Simulation summary

Crystal & Space group & Theory & Remark & Result \\
\hline
Pr2RuFeSi2 & P-4m2, #115 & PBEsol & doubtful & conventional cell volume (Z = 1) 111.0 Å³ \\
YZr3Co6Al2 & R3m, #160 & r2SCAN+rVV10 & - & unit cell volume (hexagonal axes) 518.7 Å³; number of atoms in the cell 36; volume per atom 14.41 Å³ \\
FeCoPd & P3m1 & PBEsol & - & unit cell volume (3 atoms) 37.03 Å³ \\
Ni2PtP6 & P21 & r2SCAN & - & cell volume (18 atoms) 258.8 Å³ \\
Cr4Ga & I4/m, #87 & r2SCAN & - & unit cell volume 117.9 Å³; number of formula units Z 2 \\
AuGaP2Se6 & P-31c, #163 & r2SCAN+D3(BJ) & - & cell volume V 465.8 Å³; number of atoms in the cell 20 \\
BeMoO4 & P6422, #181 & r2SCAN & - & cell volume V (18 atoms) 286.6 Å³ \\
Cl2O4 & P212121, #19 & HSE06+D3 & - & volume of the conventional unit cell 434.9 Å³; number of formula units Z 4; volume per atom 18.12 Å³ \\
Ba2TeSe2 & I4/mmm, #139 & r2SCAN+rVV10 & - & unit cell volume 340.7 Å³; number of atoms in the cell 10 \\
Hf2AuZn6 & P-3m1, #164 & r2SCAN & - & volume of the conventional unit cell 144.7 Å³; number of atoms in the cell 9 \\
NaAu2AsP2 & C2/c & r2SCAN+rVV10 & - & cell volume V (24 atoms) 485.5 Å³ \\
Hf3Te2Se & R32, #155 & PET-OMat-S (machine-learned potential) & - & cell volume (hexagonal axes) 401.4 Å³; number of atoms in the cell 18; volume per atom 22.30 Å³ \\
MgTi2Pd3 & P4/mmm, #123 & EAM (force field) & doubtful: it relaxed to a cell whose proportions differ from the given one's by over 8% & volume of the unit cell 102.8 Å³; number of formula units Z 1 \\
NaN3 & R-3m, #166 & SevenNet-0 (machine-learned potential) & - & volume of the unit cell (hexagonal axes) 183.0 Å³; number of atoms in the cell 12 \\
MgCd5O6 & P3m1 & MACE-MPA-0 (machine-learned potential) & - & conventional cell volume (12 atoms) 195.3 Å³ \\
In2Al4PAs5 & Cm & PW91 & - & unit-cell volume 602.7 Å³; number of formula units Z 2 \\
TaMoIrRh & Pmmm, #47 & PBEsol & - & unit cell volume (Z = 1) 59.68 Å³; volume per atom 14.92 Å³ \\
CdHgS2 & P-4m2, #115 & revPBE+D3(BJ) & - & volume of the conventional unit cell 101.0 Å³; number of formula units Z 1 \\
La2Zr2O7 & Cmc21, #36 & r2SCAN & - & unit cell volume 652.1 Å³; number of atoms in the cell 44 \\
NaLiSe & Pnma, #62 & r2SCAN+rVV10 & - & cell volume V 230.6 Å³; number of atoms in the cell 12 \\
BaHfP2 & R-3m, #166 & LDA & - & unit cell volume (hexagonal axes, 12 atoms) 277.5 Å³ \\
ScTaO4 & Cmmm, #65 & r2SCAN & - & unit cell volume 142.5 Å³; number of atoms in the cell 12 \\
Y9Al & Cmmm, #65 & r2SCAN & - & cell volume (Z = 2) 629.8 Å³ \\
K2PbCuBr6 & Fm-3m, #225 & SevenNet-0 (machine-learned potential) & - & unit cell volume 1367 Å³; number of atoms in the cell 40 \\
SrTaSb2 & R-3m, #166 & PBEsol & - & conventional cell volume (hexagonal axes) 324.3 Å³; number of atoms in the cell 12 \\
MgAl2F8 & C2/m & vdW-DF2 & - & volume of the conventional unit cell 325.2 Å³; number of formula units Z 2 \\
Hf2ZrGeO8 & P2, #3 & PET-OMat-S (machine-learned potential) & - & unit-cell volume 161.2 Å³; number of atoms in the cell 12 \\
LiCd2GaS4 & I-42m, #121 & vdW-DF-C09 & - & unit cell volume (16 atoms) 362.9 Å³ \\
Al6N3AsP2 & P31m, #157 & PBEsol & - & volume of the unit cell 183.8 Å³; number of formula units Z 1 \\
Cu3AgP8 & P1, #1 & r2SCAN & - & unit cell volume (Z = 1) 201.1 Å³ \\
L10 PtPd & P4/mmm, #123 & PBEsol & - & cell volume (2 atoms) 29.82 Å³ \\
KPbBr3 & Pnma & PBEsol & - & volume of the unit cell (Z = 4) 650.1 Å³ \\